{"compound": "Sc2Au2Cd3", "space_group": "C2/m", "method": "r2SCAN", "avg. 1NN shell distance (Cd site) [Å]": 3.004}